Simulation summary

| formula | symmetry | system | functional | remark | result |
|---|---|---|---|---|---|
| monoclinic PtPd3Sb | C2/m | Ag(Pd) defect (next to 6 Pd, 1 Pt and 5 Sb), site fraction 1/18 | DFT (r2SCAN) | - | density of states N(E) averaged over approximately E_F ± 0.4 eV 0.582 states/eV per atom |
| orthorhombic MnFe6Ga6 | Immm | Mn(Ga)⁰ defect (6-fold site), 26-atom supercell | DFT-LDA | - | density of states N(E) averaged over approximately E_F ± 0.4 eV 0.579 states/eV per atom; electron spin polarization in an energy window around E_F -20.98 %; total magnetic moment per cell 33.3 μ_B; largest on-site spin moment 3.714 μ_B |
| cubic Cu3AsS4 | P-43m | Sb(As) defect, site fraction 1/4 | DFT (PBEsol) | - | density of states N(E) averaged over approximately E_F ± 0.4 eV 0.384 states/eV per atom |
| CaLaTeSe | P4mm | 2 + 2 superlattice | DFT (r2SCAN) | - | density of states N(E) averaged over approximately E_F ± 0.4 eV 0.396 states/eV per atom |
| trigonal Hf3Nb2Mo3C4 | P3m1 | - | HSEsol | - | density of states N(E) averaged over approximately E_F ± 0.4 eV 0.546 states/eV per atom |
| cubic Au4Pb4BiSb3 | P-43m | - | AM05 | doubtful | density of states N(E) averaged over approximately E_F ± 0.4 eV 0.329 states/eV per atom |
| hexagonal ordered Mg0.625Zn0.375 | P63/mcm | Ni(Zn) defect, site fraction 1/12 | DFT (PBEsol) | - | density of states N(E) averaged over approximately E_F ± 0.4 eV 0.341 states/eV per atom |
| PdPtNi2Si4 | P1 | P1 order with 67% unlike pairs | hybrid DFT (HSE06) | - | density of states N(E) averaged over approximately E_F ± 0.4 eV 0.236 states/eV per atom |